RbNiIO6 (P312, No. 149) / r2SCAN+rVV10 / magnetic moment per formula unit: 0.00 μB
RbTlH2S2 (Pm, No. 6) / hybrid DFT (HSE06) / net magnetic moment per formula unit: 0.00 μB
Sc2Zr (C2/m, No. 12) / r2SCAN+rVV10 (remark: the magnetic order is undecided) / total spin moment per formula unit: 0.60 μB
LuZn3Hf3F21 (Cmc2_1, No. 36) / PBE0 / total spin moment: 0.00 μB/formula unit
cesium monoantimonide (P2_12_12_1, No. 19) / r2SCAN+rVV10 / net moment: 0.00 μB per formula unit
ZrTi4C5 (R-3m) / DFT (r2SCAN) / net moment: 0.00 μB per formula unit
Cu6ZnAl3 (P2_1/m, No. 11) / DFT (r2SCAN) / total spin moment: 0.00 μB per formula unit
Zr5O3 (Cm, No. 8) / DFT (r2SCAN) / total magnetic moment: 0.00 μB/formula unit
NaBiV2O8 (C2/m, No. 12) / r2SCAN+U / net magnetic moment: 0.00 μB/formula unit
DyPaNi2B8 (I4/mmm, No. 139) / DFT (r2SCAN) (remark: 4f moments left out) / net magnetic moment: 0.00 μB per formula unit
iron digermanide (P4/mmm, No. 123) / DFT (r2SCAN) / total spin moment: 1.70 μB per formula unit
Lu5Co4Ni15C6 (P6/mmm, No. 191) / DFT (PBE) / net moment per formula unit: 0.00 μB
EuRh3B2 (P6/mmm, No. 191) / DFT (r2SCAN) / net magnetic moment: 6.94 μB/formula unit
TlSb2O6 (P-31m, No. 162) / r2SCAN+rVV10 / total magnetic moment: 0.00 μB per formula unit
double perovskite Ca2NiOsO6 / r2SCAN+U / total spin moment: 0.00 μB/formula unit
rock-salt VN (Fm-3m) / revPBE+D3 / total magnetic moment: 0.00 μB per formula unit
C10H12MnN6O2Se2 (P2_1/c, No. 14) / r2SCAN+rVV10 / net moment per formula unit: 0.00 μB
MnFe11Pt4Pd2Ni2 (I4mm, No. 107) / BEEF-vdW (remark: another spin order may be lower) / magnetic moment per formula unit: 34.89 μB
ScCo7Ga16 (P1, No. 1) / DFT (r2SCAN) (remark: the magnetic order is undecided) / net magnetic moment per formula unit: 0.15 μB
Ca7CuW8O32 (P-4, No. 81) / r2SCAN+U+rVV10 (remark: the magnetic order is undecided) / total spin moment: 1.00 μB/formula unit
MoFePtNi (I-4m2) / BEEF-vdW / magnetic moment: 1.98 μB per formula unit
MnSbS2Br (C2/m, No. 12) / WC (remark: other calculations of this phase find no net moment) / net magnetic moment per formula unit: 5.0 μB
Cr3IrO8 (Cmmm) / DFT (r2SCAN) / net magnetic moment per formula unit: 5.00 μB
Ca3LaAlAs4 (Cc, No. 9) / DFT (r2SCAN) / magnetic moment per formula unit: 0.00 μB
Li4CaW3O12 (P2/c, No. 13) / DFT (r2SCAN) / net magnetic moment: 0.00 μB/formula unit
V5Si4O13F2 (P1) / r2SCAN+rVV10 (remark: the magnetic order is undecided) / total magnetic moment per formula unit: 3.00 μB
indium antimony telluride (Immm, No. 71) / r2SCAN+rVV10 / magnetic moment: 0.00 μB/formula unit
Hf2VSnSe8 (P-3m1, No. 164) / DFT (r2SCAN) (remark: another spin order may be lower) / net magnetic moment: 1.11 μB per formula unit
RePt2 (I4/mmm, No. 139) / DFT (PBE) / total magnetic moment per formula unit: 0.00 μB
CsCl-type neptunium monoarsenide / PBEsol+SOC / total spin moment: 3.57 μB per formula unit
CoNiAs (Amm2, No. 38) / DFT (r2SCAN) / magnetic moment per formula unit: 0.00 μB
CrGe2S3 (Immm, No. 71) / SCAN (remark: another spin order may be lower) / net magnetic moment per formula unit: 4.00 μB